Calculated properties

Compound & Space group & Theory & Result \\
\hline
Zn$_{15}$Co$_{2}$La$_{2}$ & R-3m, #166 & r2SCAN & average Bader volume of La 22.3 Å^3; average Bader volume of Co 14.2 Å^3; average Bader volume of Zn 15.3 Å^3 \\
Y3MgAl & Cmcm & r2SCAN & average Bader volume of Y 23.2 Å^3; average Bader volume of Mg 21.1 Å^3; average Bader volume of Al 42.5 Å^3 \\
Sn$_{2}$Zr & Fddd, #70 & r2SCAN & average Bader volume of Zr 16.9 Å^3; average Bader volume of Sn 25.8 Å^3 \\
BiMnRb & P4/nmm, #129 & r2SCAN+rVV10 & average Bader volume of Rb 31.3 Å^3; average Bader volume of Mn 18.4 Å^3; average Bader volume of Bi 48.9 Å^3 \\